DFT results

Calculations on SnO2 [Fd-3m, No. 227] with r2SCAN+rVV10 yield a bulk modulus K of 88 GPa. In the lab, SnO2 (P42/mnm) shows a bulk modulus of 205 GPa.

Calculations on B2 CoAl [Pm-3m] (+4.5% shear strain between [001] and [110]) with r²SCAN yield a D(E) averaged from about 0.2 eV below to about 0.2 eV above E_F of 0.396 states/eV per atom, a mean Fermi speed of 3.122 10⁵ m/s, an E(ε) − E(0) of 11.51 meV/atom and a shear stress σ_s of 7.359 GPa.

With r2SCAN+rVV10, we obtain for GeAs2Se4 [R-3m, No. 166] an electron eff. mass (ab plane) of 0.13 m_0 and a conduction-band effective mass along c of 0.66 m_0.

Calculations on ScTeI [Pmmn, No. 59] with r2SCAN+rVV10 yield an electron affinity of an isolated layer of 4.40 eV, a single-layer thickness (outermost atoms, center to center) of 6.33 Å, a bulk interlayer spacing of 8.49 Å and a closest atomic contact between neighboring layers of 4.19 Å.

Calculations on La3DyNi4 [P3m1, No. 156] with r²SCAN (remark: 4f moments left out) yield a magnetic moment of 0.01 μ_B/atom.

Calculations on Ga on Cu's site in Cu2GaAlSe4 [I-42m] (in the growth that favours it most) with r2SCAN with HSE06 band edges (remark: further charges may be stable) yield an energy of formation for net charge +2 with the electron chemical potential at the VBM of -0.19 eV and an energy of formation for net charge 0 with the electron chemical potential at the VBM of 1.89 eV.

Calculations on Mn2ScSe3 [C2/m, No. 12] with r²SCAN yield a plasma energy of 0.93 eV, an rms electron group velocity at E_F of 1.94 ×10⁵ m/s, a ρλ of 120 ×10⁻¹⁶ Ω m², a minimum plasma frequency of 0.86 eV, a largest principal plasma frequency of 0.97 eV and a ρλ product along the best axis of 104 ×10⁻¹⁶ Ω m².

Calculations on d-type KCuF3 with r²SCAN yield a centroid of the K-projected phonon DOS of 124 cm-1, a centroid of the Cu-projected phonon DOS of 222 cm-1 and a centroid of the F-projected phonon DOS of 253 cm-1.

With r²SCAN, we obtain for Zr3Ir4 [R-3] an absorption cross section per unit volume of a small sphere in water from 400 to 700 nm of 11 μm²/μm³ and an absorption cross section per unit volume of a small sphere in water from 700 to 1350 nm of 4.1 μm²/μm³.

Calculations on SnAs [I4mm] with r2SCAN+rVV10 yield a ρλ figure of merit along the worst transport axis of 78.2 ×10⁻¹⁶ Ω m².

Calculations on SrAcMo2O8 [I-4m2, No. 119] with HSE yield a magnitude of the largest Mo magnetic moment within atomic spheres of 0.44 μ_B.

Calculations on NaZnCo2F8 [Cmmm, No. 65] with r2SCAN+U yield a magnetic moment of 0.00 μ_B/atom.

Calculations on CsNaMn2Br6 [C2/c, No. 15] with r2SCAN+U+rVV10 yield a mean Bader basin volume V_Bader of Cs of 38.6 Å3, a mean Bader basin volume V_Bader of Na of 9.9 Å3, a mean Bader basin volume V_Bader of Mn of 15.2 Å3 and a mean Bader basin volume V_Bader of Br of 42.9 Å3.

Calculations on ZnPtTeO6 [P-31c, No. 163] (evaluated at temperature T = 300 K) with r²SCAN yield a κ-weighted median phonon group velocity for transport along the most conductive direction of 2.7 km/s and a median τ of heat-carrying phonons along the κ_max direction of 15 ps.

With r2SCAN+rVV10, we obtain for orthorhombic Cr3C2(101) on orthorhombic LaAsTe(101) (remark: this method failed a lab check: work of separation) a work per unit area to separate the interface into two free surfaces of 2.05 J/m^2.

With r²SCAN, we obtain for Ba4Y2Cu5O14 [Cm, No. 8] a computed energy gap of 0.00 eV.

Calculations on Pb2FeTaO6 [P4/mmm, No. 123] with OFR2 (remark: not the ground state) yield a computed energy gap of 0.00 eV.

With r²SCAN, we obtain for Sc2MgIr3 [Cmmm, No. 65] an absorptive part of the interband relative permittivity at 3 eV of 7.9 and an absorptive part of the interband relative permittivity at 5 eV of 15.

With HISS, we obtain for Ti2NbC [C2/m, No. 12] a D(E) averaged from about 0.2 eV below to about 0.2 eV above E_F of 0.658 states/eV per atom and a mean Fermi speed of 3.498 10⁵ m/s.

Calculations on CsInCl2 [C2/m, No. 12] with r2SCAN+rVV10 yield a formation energy relative to the convex hull of 86 meV/atom, a cohesive energy per atom of 3.16 eV/atom and a density ρ of 3.74 g/cm^3.

With r2SCAN+U, we obtain for CoSb2O4 [P4_2/m, No. 84] a magnetic moment of 0.00 μ_B/atom.

With r²SCAN, we obtain for the 119Sn Mössbauer spectrum of Sc6Au5Sn [Immm, No. 71] a Sn Mössbauer isomer shift with respect to CaSnO3 or SnO2 of 1.91 mm/s, a Sn quadrupole splitting of 0.29 mm/s, an electric field gradient (EFG) V_zz at tin nuclei of -3.50 ×10²¹ V/m² and a Sn quadrupolar asymmetry parameter η_Q of 0.04.

With PET-OMat-S (machine-learned potential), we obtain for Ta5Mn4Fe [P4/mmm, No. 123] (at p = 16 GPa) a volume per atom of 13.5 Å³/atom.

With r²SCAN, we obtain for Sc4In2GaN7 [R3m, No. 160] an E_form of -1.23 eV/atom.